AlInMgF6 in P312
functional: r2SCAN
vibrational entropy (50 K): 31.5 J/(mol K)
vibrational entropy (100 K): 75.6 J/(mol K)
vibrational entropy (200 K): 156.6 J/(mol K)
vibrational entropy (298 K): 223.2 J/(mol K)
vibrational entropy (600 K): 362.7 J/(mol K)
vibrational entropy (1000 K): 473.4 J/(mol K)

NaCl-type GaTe
functional: PET-OMAD-S (machine-learned potential)
mean linear thermal expansion coefficient at 300 K: 28.50 10⁻⁶/K
mean Grüneisen parameter at 300 K: 2.872
heat capacity at constant pressure at 300 K: 52.58 J/(mol K)
entropy at 298.15 K: 92.00 J/(mol K)
expt.: GaTe (C2/m): heat capacity = 11.816 cal/(mol K) (298 K), standard entropy = 85.35 J/(mol K) (298 K)